3R β-CuCNS in R3m by r2SCAN meta-GGA → entropy at 298.15 K 104.12 J/(mol K)
TiAgAl$_2$ in P$\bar{6}$m2 by r2SCAN meta-GGA → entropy at 298.15 K 116.92 J/(mol K)